First-principles data

We ran HSEsol on Pd3Bi2S2 (space group I213) and found that its electronic density of states near the Fermi level (within about 0.4 eV) is 0.201 states/eV per atom.

When SnGe2SiO8 (space group P-4) is calculated with r2SCAN meta-GGA, the V/N is 16.8 Å3/atom.

We ran r2SCAN meta-GGA on Rh4ThZn3 (space group R-3m, #166) and found that its V/N is 15.7 Å3/atom.

We ran r2SCAN meta-GGA on a neutral Ti vacancy in TiV2Ru (space group Immm) (Ti-rich) and found that its E_f is 3.98 eV.